With DFT (r2SCAN), we obtain for Mn₅Rh [Cmmm, orthorhombic] a site-projected magnetic moment of Rh of 0.11 μB.